v2-sregTM gives Co₂Pt₃Mn (space group Pmm2, orthorhombic) (remark: another spin order may be lower) a total magnetic moment of 8.31 μB per formula unit.